Simulation summary

fluorite-type copper dialuminide, spin-orbit: if heavy; r2SCAN with the coupling to phonons; linear specific heat coefficient γel (r2SCAN, incl. any SOC correction): 2.42 mJ/(mol K²)
Sc₂Rh₆B (Fm-3m, no. 225); r2SCAN with the coupling to phonons; linear specific heat coefficient γel (r2SCAN, incl. any SOC correction): 15.93 mJ/(mol K²)